Simulation summary

## AtCl3 (Cmc21)
SCAN+rVV10 results
calculated band gap: 1.38 eV

## cubic TiAg₃RbSe₄ (No. 215)
r2SCAN+rVV10 results
calculated band gap: 1.46 eV

## rhombohedral Zn₃MgS₂Se₂ (No. 160)
GW (G0W0 from HSE06) results
calculated band gap: 3.23 eV

## triclinic CsB₉H₁₄ (cesium tetradecahydrononaborate) (No. 2)
HSE06 results
calculated band gap: 4.73 eV

## tetragonal AuNbZr₂ (No. 123), (1 1 0) slab, t_film = 4.8 Å
SCAN+rVV10 results
calculated band gap: 0.00 eV

## monoclinic VBO₃ (vanadium(III) borate) (No. 11)
HSE06 results
calculated band gap: 3.01 eV

## BaGe(BO3)2 (R-3)
HSE06 results
calculated band gap: 6.14 eV

## tetragonal PtRh₄Fe (No. 123)
HSE06 results
calculated band gap: 0.00 eV